Calculated properties

compound, symmetry, functional, remark, result
PtZnSeTe, P4/mmm, PBEsol, -, conventional cell volume (Z = 1) 79.62 Å³
V3Mo2Pd, P4/mmm, PET-MAD-S 1.6 (machine-learned potential), -, volume of the unit cell 86.14 Å³; number of atoms in the cell 6
CsRb(BH4)2, R-3m, r2SCAN, -, "cell volume V (hexagonal axes, 36 atoms) 544.7 Å³"
CuInSiS4, I-4, r2SCAN, -, cell volume V (14 atoms) 304.6 Å³
rutile ZnF2, P42/mnm, LDA+U, -, unit cell volume (6 atoms) 66.69 Å³
lead(IV) oxide, Pnma, HSE06, -, unit cell volume 157.5 Å³; number of atoms in the cell 12
TiVGaC, P-3m1, r2SCAN, -, unit-cell volume 101.4 Å³; number of atoms in the cell 8
LiAgTa2O6, R32, LDA, -, "unit cell volume (hexagonal axes, 30 atoms) 331.0 Å³"
Ba2Zn2PSbO, Cm, PBEsol, -, cell volume 321.9 Å³; number of formula units Z 2
In2AuBi, F-43m, PET-MAD-S 1.6 (machine-learned potential), -, volume of the conventional unit cell (Z = 4) 404.0 Å³
LaCdI5, C2/m, HSE06+D3, -, conventional cell volume 1009 Å³; number of atoms in the cell 28; volume per atom 36.05 Å³
Si5C3, I-42m, SevenNet-l3i5 (machine-learned potential), -, unit-cell volume 203.4 Å³; number of atoms in the cell 16; volume per atom 12.71 Å³
ZrPtGe, P63mc, r2SCAN+rVV10, -, cell volume V (Z = 2) 107.2 Å³
HfSn2Se6, C2/m, PBE+D3(BJ), -, unit cell volume (18 atoms) 456.8 Å³
KNbS2, P63/mmc, PBEsol, -, conventional cell volume (8 atoms) 156.1 Å³; volume per atom 19.52 Å³
Sr5Mg4NiMn6Pt4O30, C2/m, r2SCAN, -, unit cell volume 1324 Å³; number of atoms in the cell 100; volume per atom 13.24 Å³
Co7Ag, Fm-3m, r2SCAN+rVV10, -, unit cell volume (32 atoms) 368.8 Å³
ScWRe2C3, P3m1, r2SCAN, -, unit cell volume 78.54 Å³; number of atoms in the cell 7
post-perovskite calcium ruthenium trioxide, -, r2SCAN, -, volume of the conventional unit cell (Z = 4) 222.6 Å³
RhSi3P3, R3m, r2SCAN, -, "conventional cell volume (hexagonal axes, 21 atoms) 357.2 Å³"
Cu2SSe, P-6m2, PBEsol, -, unit cell volume 215.3 Å³; number of formula units Z 3
MgGeSb2, I-42d, PBEsol, -, cell volume V (16 atoms) 497.6 Å³
Zr3S5Se, P3m1, PBE+D3(BJ), doubtful, unit-cell volume 200.0 Å³; number of atoms in the cell 9
Ta6MnFeIr8, Immm, r2SCAN, -, volume of the conventional unit cell 492.5 Å³; number of formula units Z 2
CaCu5-type GdFe5, P6/mmm, r2SCAN, -, cell volume 90.78 Å³; number of atoms in the cell 6; volume per atom 15.13 Å³
LiH2OI, Cmcm, PET-OMat-S (machine-learned potential), -, unit cell volume (40 atoms) 623.8 Å³
CsAu2P, Cmcm, r2SCAN, -, unit cell volume (16 atoms) 505.5 Å³
Hg2Zn3Se4Te, Cm, PBEsol, -, unit cell volume 522.3 Å³; number of formula units Z 2; volume per atom 26.12 Å³
La2Ir3GaSi4, P-4m2, r2SCAN, -, unit-cell volume 180.0 Å³; number of atoms in the cell 10; volume per atom 18.00 Å³
rhombohedral Al4C3, R-3m, r2SCAN+rVV10, -, "unit cell volume (hexagonal axes, 21 atoms) 240.0 Å³; volume per atom 11.43 Å³"
Cd6TeSSe4, Cm, Stillinger-Weber (force field), -, cell volume 675.6 Å³; number of formula units Z 2
Ga4PAs3, Pc, GFN1-xTB (tight binding), -, cell volume 377.9 Å³; number of formula units Z 2